Simulation summary

At the r²SCAN level, La2Pd2Sn (space group P4/mbm) shows a hull distance of 0.0 meV per atom, an atomization energy per atom of 4.82 eV atom⁻¹, a DOS at the Fermi level of 0.52 per eV per atom, a band-structure Sommerfeld coefficient γ_band of 6.10 mJ/(mol K²), a density of 8.17 g cm⁻³ and a formation energy per atom including spin-orbit coupling of -0.949 eV atom⁻¹.
According to PBEsol+DMFT, L10 VPt (+4.5% (100) biaxial strain) has a Sommerfeld coefficient γ of 5.680 mJ/(mol K²).
According to r2SCAN, harmonic, NaLiBe3O4 (space group I4/m) has a band-edge frequency ratio f_upper/f_lower of the first phononic bandgap calculated with r2SCAN (1 if no gap exists) of 1.05, a ZPVE (r²SCAN) of 96.7 meV per atom and a vib. entropy (298 K, r2SCAN) of 100.8 J/(mol K).
According to r2SCAN+rVV10, amorphous As14Te86 (at.%) (remark: a learned potential made the glass) has a vibrational entropy at 300 K of 6.10 k_B per atom and a vibrational zero-point energy of 17.3 meV per atom.
According to PBEsol+DMFT, Zr2TiCN2 (space group P3m1) (+3.6% [0001]/[1-100] shear strain) has a Sommerfeld coefficient γ of 4.914 mJ/(mol K²).
At the r²SCAN level, Ca2YPt2 (space group P4/mbm) shows a hull distance of 96 meV per atom, an atomization energy per atom of 4.86 eV atom⁻¹, a DOS at the Fermi level of 0.71 per eV per atom, a band-structure Sommerfeld coefficient γ_band of 8.40 mJ/(mol K²), a density of 7.65 g cm⁻³ and a formation energy per atom including spin-orbit coupling of -0.898 eV atom⁻¹.
According to r²SCAN, Ca2PtInO6 (space group P21/c) has a hull distance of 52 meV per atom, an atomization energy per atom of 4.91 eV atom⁻¹, a DOS at the Fermi level of 0.43 per eV per atom, a band-structure Sommerfeld coefficient γ_band of 10.1 mJ/(mol K²), a density of 6.59 g cm⁻³ and a formation energy per atom including spin-orbit coupling of -2.002 eV atom⁻¹.
At the r²SCAN level, YRu2P2 (space group I4/mmm) shows a vibrational entropy at 50 K of 7.5 J/(mol K), a vibrational entropy at 100 K of 34.5 J/(mol K), a vibrational entropy at 200 K of 89.0 J/(mol K), a vibrational entropy at 298 K of 131.0 J/(mol K), a vibrational entropy at 600 K of 212.5 J/(mol K) and a vibrational entropy at 1000 K of 275.0 J/(mol K).
At the r²SCAN level, YCo2AsN (space group Cmcm) shows a hull distance of 83 meV per atom, an atomization energy per atom of 5.03 eV atom⁻¹, a DOS at the Fermi level of 0.52 per eV per atom, a band-structure Sommerfeld coefficient γ_band of 6.15 mJ/(mol K²) and a density of 7.38 g cm⁻³.
At the PBEsol+DMFT level, fct CoPt shows a Sommerfeld coefficient γ of 43.60 mJ/(mol K²).
According to r2SCAN+U, CoSc2IrO8 (space group Cmmm) has a heat capacity at constant volume (50 K) of 25 J/(mol K), a heat capacity at constant volume (100 K) of 85 J/(mol K), a heat capacity at constant volume (200 K) of 179 J/(mol K), a heat capacity at constant volume (298 K) of 228 J/(mol K), a heat capacity at constant volume (600 K) of 277 J/(mol K) and a heat capacity at constant volume (1000 K) of 292 J/(mol K).
According to r2SCAN+rVV10, amorphous (ZrO2)0.682(Ta2O5)0.176(SiO2)0.141 (remark: a learned potential made the glass) has a vibrational entropy at 300 K of 2.21 k_B per atom and a vibrational zero-point energy of 73.8 meV per atom.
According to r²SCAN, γ-TiH (space group P42/mmc) has a heat capacity at constant volume (50 K) of 4.2 J/(mol K), a heat capacity at constant volume (100 K) of 13.4 J/(mol K), a heat capacity at constant volume (200 K) of 21.0 J/(mol K), a heat capacity at constant volume (298 K) of 24.6 J/(mol K), a heat capacity at constant volume (600 K) of 35.6 J/(mol K) and a heat capacity at constant volume (1000 K) of 43.2 J/(mol K).
According to r2SCAN+rVV10, HgC3NH4Cl2 (space group P-1) has a heat capacity at constant volume (50 K) of 54 J/(mol K), a heat capacity at constant volume (100 K) of 87 J/(mol K), a heat capacity at constant volume (200 K) of 119 J/(mol K), a heat capacity at constant volume (298 K) of 140 J/(mol K), a heat capacity at constant volume (600 K) of 190 J/(mol K) and a heat capacity at constant volume (1000 K) of 226 J/(mol K).
At the GGA-PBEsol level, YPd2Si2 (space group I4/mmm) shows a lowest optical-branch frequency at the BZ center (negative for an imaginary mode) of 109.9 cm-1, a mean linear expansion coefficient α at 300 K of 10.55 ×10⁻⁶ K⁻¹, an average Grüneisen parameter at 300 K of 1.960, an isobaric heat capacity at 300 K of 117.40 J/(mol K) and an entropy at 298.15 K of 153.00 J/(mol K).
According to r²SCAN, KV3O8 (space group P21/m) has a heat capacity at constant volume (50 K) of 40 J/(mol K), a heat capacity at constant volume (100 K) of 96 J/(mol K), a heat capacity at constant volume (200 K) of 174 J/(mol K), a heat capacity at constant volume (298 K) of 218 J/(mol K), a heat capacity at constant volume (600 K) of 270 J/(mol K) and a heat capacity at constant volume (1000 K) of 288 J/(mol K).
According to r2SCAN, harmonic, at constant volume, BaZn2(AsO4)2 (space group R-3) has a CV(298 K) from r2SCAN harmonic phonons of 247 J/(mol K).
At the r²SCAN level, Y2Se3 (space group C2/m) shows a lowest optical-branch frequency at the BZ center (negative for an imaginary mode) of 77.18 cm-1, a mean linear expansion coefficient α at 300 K of 10.31 ×10⁻⁶ K⁻¹, an average Grüneisen parameter at 300 K of 0.998, an isobaric heat capacity at 300 K of 120.85 J/(mol K) and an entropy at 298.15 K of 186.30 J/(mol K).
According to r²SCAN, Na3Li2AlF9 (space group P-3m1) has a hull distance of 71 meV per atom, an atomization energy per atom of 4.24 eV atom⁻¹, a DOS at the Fermi level of 0.15 per eV per atom, a band-structure Sommerfeld coefficient γ_band of 5.4 mJ/(mol K²) and a density of 2.93 g cm⁻³.
At the r²SCAN level, Ti8Co3Al4 (space group P-4m2) shows a hull distance of 88 meV per atom, an atomization energy per atom of 4.74 eV atom⁻¹, a DOS at the Fermi level of 0.60 per eV per atom, a band-structure Sommerfeld coefficient γ_band of 21.3 mJ/(mol K²) and a density of 4.79 g cm⁻³.
At the r²SCAN level, Hf2NbAl (space group P4/mmm) shows a hull distance of 46 meV per atom, an atomization energy per atom of 5.91 eV atom⁻¹, a DOS at the Fermi level of 0.68 per eV per atom, a band-structure Sommerfeld coefficient γ_band of 6.36 mJ/(mol K²), a density of 10.24 g cm⁻³ and a formation energy per atom including spin-orbit coupling of -0.227 eV atom⁻¹.
According to r²SCAN, Ag3AuF8 (space group C222) has a hull distance of 116 meV per atom, an atomization energy per atom of 2.78 eV atom⁻¹, a DOS at the Fermi level of 0.33 per eV per atom, a band-structure Sommerfeld coefficient γ_band of 9.4 mJ/(mol K²), a density of 5.55 g cm⁻³ and a formation energy per atom including spin-orbit coupling of -1.204 eV atom⁻¹.
According to r2SCAN+rVV10, La5SnBi2 (space group Pbam) has a hull distance of 45 meV per atom, an atomization energy per atom of 4.63 eV atom⁻¹, a DOS at the Fermi level of 0.94 per eV per atom, a band-structure Sommerfeld coefficient γ_band of 17.68 mJ/(mol K²), a density of 7.42 g cm⁻³ and a formation energy per atom including spin-orbit coupling of -0.907 eV atom⁻¹.
At the r²SCAN level, Ti4Nb3Rh (space group Pmmm) shows a hull distance of 79 meV per atom, an atomization energy per atom of 5.61 eV atom⁻¹, a DOS at the Fermi level of 1.32 per eV per atom, a band-structure Sommerfeld coefficient γ_band of 24.88 mJ/(mol K²) and a density of 7.16 g cm⁻³.